Crystal, Space group, Case, Theory, Remark, E(+/3+) - E_VBM [eV], E_CBM - E(+/3+) [eV], E(0/+) - E_VBM [eV], E_CBM - E(0/+) [eV], E(-/0) - E_VBM [eV], E_CBM - E(-/0) [eV]
rhombohedral BiYO₃, R3c, nitrogen substituting for oxygen, r2SCAN with HSE06 band edges, further charges may be stable, 1.09, 3.21, 1.27, 3.03, 1.30, 3.00